{"formula": "Cd3Tl2Sb3", "sg": "C2/m", "xc": "r2SCAN+rVV10", "lattice vibrational free energy at 50 K [meV per atom]": 12, "lattice vibrational free energy at 100 K [meV per atom]": 1, "lattice vibrational free energy at 200 K [meV per atom]": -37, "lattice vibrational free energy at 298 K [meV per atom]": -87, "lattice vibrational free energy at 600 K [meV per atom]": -285, "lattice vibrational free energy at 1000 K [meV per atom]": -607}
{"formula": "BiGaSe3", "sg": "Ama2", "xc": "r2SCAN+rVV10", "remark": "elastically unstable", "elastic stiffness C11 [GPa]": 71.3, "elastic stiffness C12 [GPa]": 14.4, "elastic stiffness C13 [GPa]": 18.0, "elastic stiffness C22 [GPa]": 29.2, "elastic stiffness C23 [GPa]": 12.7, "elastic stiffness C33 [GPa]": 46.4}
{"formula": "chromium phosphide Cr₅P₄", "sg": "I4/m", "case": "molybdenum dopant on a chromium site (12-fold site), sublattice concentration 1/15", "xc": "r2SCAN meta-GGA", "density of states within about 0.4 eV of the Fermi energy [states/eV per atom]": 0.516}
{"formula": "SrCaPd₂Sn₄ intermetallic", "sg": "Amm2", "case": "(001)-oriented surface, Ca-terminated, with 2 Sn beneath and, on the other side, Sr-terminated, with 2 Sn beneath", "xc": "r2SCAN meta-GGA", "avg. surface energy γs [J/m²]": 0.58, "mean direction-averaged surface stress (tensile positive) [N/m]": 0.5}
{"formula": "C₁₈H₂₄MgN₂O₁₀", "sg": "P-1", "xc": "r2SCAN+rVV10", "hole effective mass along a [m_e]": 1.2, "effective mass of holes at 14° to the ac-plane normal [m_e]": 23}
{"formula": "SmAuSn intermetallic", "sg": "P6₃mc", "xc": "r2SCAN+SOC", "remark": "The undoped crystal's own electrons and holes change the coefficient by 10 μV/K or more up to 10²⁰ per cm³ at 300 K, up to 10²⁰ at 600 K and up to 10²⁰ at 900 K, and the second set's often at heavier doping and lower temperature too. Those values, of which some even have their sign reversed, hang on the overlap, and on giving electrons and holes the same relaxation time. r2SCAN can close a real gap. In the DFT code and without spin-orbit coupling, HSE06 gives these bands no gap", "intrinsic S at 300 K [μV/K]": -21, "intrinsic S at 600 K [μV/K]": -19, "intrinsic S at 900 K [μV/K]": -17}
{"formula": "vanadium silicide V₅Si", "sg": "Cmmm", "xc": "SOGGA", "heat of formation [eV atom⁻¹]": -0.30}
{"formula": "strontium indium selenide SrIn₂Se₄", "sg": "Fddd", "case": "nitrogen dopant on a selenium site, 32h site at (0.01, 0.0, 0.16), under the most favorable growth conditions for the defect", "xc": "r2SCAN+rVV10 with HSE06 band edges", "defect formation enthalpy with the Fermi energy at midgap [eV]": 2.85}
{"formula": "MgPd₄Cu₃ intermetallic", "sg": "P4/mmm", "xc": "r2SCAN meta-GGA", "density of states at the Fermi level [per eV per atom]": 0.22}
{"formula": "Na₃InP₂O₈", "sg": "C2/m", "case": "electrons as charge carriers", "xc": "r2SCAN+SOC", "(PF/τ)_max (300 K) [×10¹⁰ W/(m K² s)]": 3.0, "(PF/τ)_max (600 K) [×10¹⁰ W/(m K² s)]": 8.3, "(PF/τ)_max (900 K) [×10¹⁰ W/(m K² s)]": 15}
{"formula": "cesium potassium lithium phosphide Cs₃KLi₂P₂", "sg": "Pm", "case": "[001]–[010] shear strain: +2.25%", "xc": "HSE06 hybrid DFT", "calculated band gap [eV]": 1.65}
{"formula": "cesium calcium cobalt chloride CsCaCo₂Cl₈", "sg": "P-1", "xc": "r2SCAN+U+rVV10", "magnitude of the Ca quadrupole coupling constant [MHz]": 0.289, "position of the highest-frequency peak in the calcium NQR spectrum [MHz]": 0.060, "Vzz(Co) [×10²¹ V/m²]": -6.66, "(Vxx − Vyy)/Vzz at the Co site": 0.21, "magnitude of the Co quadrupole coupling constant [MHz]": 67.6, "position of the highest-frequency peak in the cobalt NQR spectrum [MHz]": 14.4}